Simulation summary

[r2SCAN+rVV10] C9H15NO7 in Cc, No. 9: formation energy = -0.56 eV/atom
[r2SCAN meta-GGA] Mg3NiIr2In3 in P-62m, No. 189: Ni 3d electron count per atom (filled states) = 9.0, Ni 3d-band center vs. EF (occupied states) = -1.69 eV, Ir 5d electron count per atom (filled states) = 8.5, Ir 5d-band center vs. EF (occupied states) = -2.15 eV, In 5s electron count per atom (filled states) = 1.3, In 5s-band center vs. EF (occupied states) = -6.00 eV
[r2SCAN+U+rVV10] Fe2OsBr8 in C2/m: absolute value of the spin moment μS at the Fe site (SOC included) = 3.48 μB, absolute value of the spin moment μS at the Os site (SOC included) = 1.11 μB, net spin moment with SOC = 6.13 μB per formula unit
[HSE06 hybrid DFT] Sr14Fe14O39 in P1: computed band gap Eg = 0.78 eV
[r2SCAN+SOC] SrPb5S6 in C2/m, No. 12: valence-band spin splitting = 0.00 meV, valence-band linear Rashba/Dresselhaus spin-splitting coefficient = 0.00 eV Å, SOC-induced conduction-band spin splitting = 0.00 meV, spin-splitting coefficient α for conduction electrons = 0.00 eV Å
[r2SCAN meta-GGA] TaBF8 in P2_12_12_1, No. 19: magnetization M = 0.00 μB/atom
[DFT-LDA] RbBrCl2 in R-3m, No. 166, +2% biaxial strain in the (0001) plane, other dimensions held: strain energy = 3.466 meV atom⁻¹, average in-plane normal stress (+ tensile, − compressive) = 0.920 GPa
[r2SCAN meta-GGA] BaNiO3-type barium titanium trisulfide: orbital-resolved DOS at EF for Ba 5d (eV⁻¹ per Ba atom) = 0.004, orbital-resolved DOS at EF for Ti 3d (eV⁻¹ per Ti atom) = 0.059, orbital-resolved DOS at EF for S 3p (eV⁻¹ per S atom) = 0.061